First-principles data

- Ca2NbN3 (#15), biaxial ε∥ = -1%, (010) plane: r2SCAN meta-GGA calculated minimum vertical band gap 2.745 eV
- Sc2NbSbO8 (#65), in the unit cell of Sc2BiSbO8: DD-r2SCANH calculated minimum vertical band gap 3.368 eV
- Cd2Mg4Se3Te3 (#156): GGA-PBEsol calculated minimum vertical band gap 0.714 eV
- B2NP (#31): WC calculated minimum vertical band gap 0.661 eV